r2SCAN+rVV10 gives rhombohedral dibismuth tritelluride a unit cell volume (hexagonal axes, 15 atoms) of 525.9 Å³.
PBEsol gives Sc2KRbP2O (space group I4mm) a unit cell volume of 311.6 Å³ and a number of formula units Z of 2.
PBEsol gives In4CuPd (space group I422) a unit cell volume (Z = 2) of 233.6 Å³ and a volume per atom of 19.47 Å³.
PBEsol predicts that InPdSb4 (space group P4/mmm) has a unit cell volume of 162.0 Å³ and a number of formula units Z of 1.
PBEsol gives SnZnMg (space group F-43m) a unit cell volume (12 atoms) of 257.2 Å³.
r2SCAN predicts that Mg2GeSe4 (space group Fd-3m) has a unit cell volume (56 atoms) of 1288 Å³.
rev-vdW-DF2 gives CuAu7 (space group Fm-3m) a unit cell volume of 541.6 Å³ and a number of formula units Z of 4.
optB86b-vdW predicts that NiNbGe (space group P-62m) has a unit cell volume of 129.8 Å³, a number of atoms in the cell of 9 and a volume per atom of 14.42 Å³.
r2SCAN gives Sn2PdBaSi (space group I4mm) a unit cell volume (10 atoms) of 245.6 Å³ and a volume per atom of 24.56 Å³.
optPBE-vdW gives Sn3Se4Te2 (space group C2/m) a unit cell volume of 540.1 Å³ and a number of atoms in the cell of 18.
PBEsol gives In2Sc2YN5 (space group P-1) a unit cell volume (Z = 2) of 247.3 Å³.
PBEsol gives KNbF6 (potassium hexafluoroniobate(V)) (space group P42/mcm) a unit cell volume (Z = 2) of 270.0 Å³ and a volume per atom of 16.88 Å³.
rigid-ion Morse (force field) gives SrTiO3 (strontium titanium trioxide) (space group R3m) (remark: doubtful) a unit cell volume (hexagonal axes, Z = 3) of 181.1 Å³.
PET-OMat-S+D3(BJ) (machine-learned potential) predicts that K5Cl4Br (space group R-3m) has a unit cell volume (hexagonal axes) of 949.6 Å³ and a number of formula units Z of 3.
r2SCAN gives Ru4Y2BCP2 (space group C2/m) a unit cell volume (Z = 2) of 295.5 Å³ and a volume per atom of 14.78 Å³.
r2SCAN gives InAlAg2Te4 (space group I-4) a unit cell volume of 517.2 Å³, a number of formula units Z of 2 and a volume per atom of 32.33 Å³.
r2SCAN predicts that ReAlO4 (space group C2/m) has a unit cell volume (Z = 4) of 233.0 Å³.
PBEsol predicts that half-Heusler NiYSb has a unit cell volume (Z = 4) of 246.7 Å³ and a volume per atom of 20.56 Å³.
r2SCAN+rVV10 predicts that HfAgRbSeS2 (space group P21/m) has a unit cell volume of 293.9 Å³ and a number of atoms in the cell of 12.
HISS gives PtS (platinous sulfide) (space group P42/mmc) a unit cell volume of 73.99 Å³ and a number of formula units Z of 2.
SevenNet-l3i5 (machine-learned potential) predicts that KPtF6 (potassium hexafluoroplatinate(V)) (space group R-3m) has a unit cell volume (hexagonal axes, 24 atoms) of 377.2 Å³ and a volume per atom of 15.72 Å³.
r2SCAN+U gives Ni3Mo2O11Se (space group P-1) a unit cell volume of 400.9 Å³, a number of atoms in the cell of 34 and a volume per atom of 11.79 Å³.
HSE06+D3 predicts that BiInO4 (space group P21/c) has a unit cell volume (12 atoms) of 155.8 Å³ and a volume per atom of 12.98 Å³.
r2SCAN predicts that Ir4RhFe (space group Pmmm) has a unit cell volume of 82.86 Å³ and a number of formula units Z of 1.
r2SCAN gives Co2Hf5Te2 (space group Cmcm) a unit cell volume of 729.7 Å³ and a number of atoms in the cell of 36.
SCAN gives AlGaAsSb (space group R3m) a unit cell volume (hexagonal axes, 12 atoms) of 307.5 Å³.
SevenNet-l3i5+D3(BJ) (machine-learned potential) gives RbCaCl3 (space group Pm-3m) a unit cell volume (Z = 1) of 153.7 Å³.
PBEsol gives Cd3SeTe2 (space group P3m1) a unit cell volume (Z = 1) of 193.7 Å³ and a volume per atom of 32.28 Å³.
r2SCAN gives TlGaO2 (space group R32) a unit cell volume (hexagonal axes, 24 atoms) of 375.1 Å³.
SevenNet-0 (machine-learned potential) predicts that Co6BaAs4 (space group I4/mmm) has a unit cell volume of 356.2 Å³, a number of formula units Z of 2 and a volume per atom of 16.19 Å³.
r2SCAN+U predicts that trirutile-type lithium hexafluoromolybdate(IV) has a unit cell volume (Z = 2) of 198.9 Å³.
MACE-MPA-0 (machine-learned potential) gives AlZnPO (space group Pca21) a unit cell volume (Z = 4) of 251.4 Å³.